Calculated properties

Q: What does DFT (r2SCAN) give for S12A7 (space group I-4)?
A: The K is 97.4 GPa.

Task: estimate the DFT (r2SCAN) result for CaYRh6B4 (space group Pmmm).
Answer: K 213 GPa

Task: estimate the DFT (r2SCAN) result for ordered SrHf0.75Zr0.25O3 (space group P-1).
Answer: K 165 GPa

Q: What does DFT (r2SCAN) give for Ca4MgSi2N6 (space group Fddd)?
A: The K is 106 GPa.

Q: What does DFT (r2SCAN) give for ErMoO4Br (space group P-1)?
A: The K is 55.9 GPa.

Task: estimate the DFT (r2SCAN) result for ScZr3Al8 (space group R3m).
Answer: K 115 GPa

Q: What does DFT (r2SCAN) give for Sr11Ca (space group P4/mmm)?
A: The K is 12.2 GPa.

Task: estimate the r²SCAN+rVV10 result for LiBa3N (space group P63/mmc).
Answer: K 13.0 GPa